Computed values

Within the Bethe-Salpeter equation for an X-ray absorption spectrum (on r2SCAN's bands), Li3Bi5(PO4)6 in P1, No. 1 (remark: at one of P's 6 sites) is found to have a P K-edge XANES first-peak cross section (BSE) of 0.31 Mb.